First-principles data

| compound | symmetry | theory | result |
|---|---|---|---|
| orthorhombic In₅S₅Br | Pmn2₁ | DFT-r2SCAN | elastic constant (C44) 17.2 GPa; elastic constant (C55) 26.8 GPa; elastic constant (C66) 19.4 GPa |
| orthorhombic C₆H₁₂Cl₂GeSe₂ | Cmc2₁ | r²SCAN+rVV10 | elastic constant (C11) 49.7 GPa; elastic constant (C12) 2.0 GPa; elastic constant (C13) 6.4 GPa; elastic constant (C22) 17.2 GPa; elastic constant (C23) 8.3 GPa; elastic constant (C33) 24.2 GPa |